Simulation summary

r2SCAN meta-GGA predicts that V2O5 (I41, tetragonal) has a conventional cell volume of 654.1 Å³, a number of formula units Z of 4 and a volume per atom of 23.36 Å³. r2SCAN+D3(BJ) predicts that HfPt2S5Se (P3m1, trigonal) has a unit cell volume of 182.8 Å³ and a number of formula units Z of 1. PBEsol+D3(BJ) gives As2Te3 (C2/m, monoclinic) a volume of the conventional unit cell (Z = 2) of 258.1 Å³. PET-OMAD-S (machine-learned potential) predicts that Ga4PAs2Bi (Amm2, orthorhombic) has a cell volume of 385.1 Å³ and a number of atoms in the cell of 16. rev-vdW-DF2 gives AlBN2 (C2/m, monoclinic) a unit cell volume (16 atoms) of 174.3 Å³ and a volume per atom of 10.90 Å³. DFT (PBEsol) gives Zr2O3 (Pmc21, orthorhombic) a unit-cell volume (Z = 2) of 110.8 Å³. r2SCAN meta-GGA gives BaPbSn2O6 (P4/mmm, tetragonal) a conventional cell volume of 138.2 Å³ and a number of atoms in the cell of 10. DFT (PBEsol) predicts that HfIrCoIn (F-43m, cubic) has a unit-cell volume of 253.2 Å³, a number of atoms in the cell of 16 and a volume per atom of 15.83 Å³. r2SCAN meta-GGA predicts that SrAuSi3 (I4mm, tetragonal) has a unit cell volume of 194.1 Å³ and a number of atoms in the cell of 10. r2SCAN+U predicts that SrLaNiRuO6 (Pc, monoclinic) has a unit-cell volume of 243.6 Å³ and a number of formula units Z of 2. r2SCAN+SOC predicts that Ti6CN5 (P-3m1, trigonal) has a unit-cell volume (Z = 1) of 115.0 Å³. r2SCAN meta-GGA gives NaBiGa2O6 (R3, rhombohedral) a conventional cell volume (hexagonal axes, Z = 3) of 338.4 Å³.